{"compound": "C₈H₆ClF₃N₂O₄", "space_group": "#2", "method": "r2SCAN+rVV10", "electron effective mass along c [m_0]": 5.3, "electron effective mass along a direction 9° from [100] [m_0]": 11}
{"compound": "Pd₂B(010) (Pnnm) grown on ruthenium diantimonide (101) (Pnnm)", "method": "r2SCAN+rVV10", "shortest interatomic distance across the interface [angstrom]": 2.09, "interface dipole potential [eV]": 0.00}